Simulation summary

When AlMnO8Sb2 [Cmmm] is calculated with r2SCAN (remark: another spin order may be lower), the total spin moment is 4.00 μB/formula unit.

When intermetallic LiRuIn2 [Fm-3m] is calculated with r2SCAN+rVV10, the magnetic moment is 0.00 μB per formula unit.

When the gadolinium palladium germanide GdPdGe [Pmmn] is calculated with r2SCAN, the total magnetic moment per formula unit is 0.00 μB.

We ran HSE03 on the manganese palladium germanide Mn2PdGe [P4/mmm] (remark: other calculations of this phase find no net moment) and found that its total spin moment is 8.49 μB/formula unit.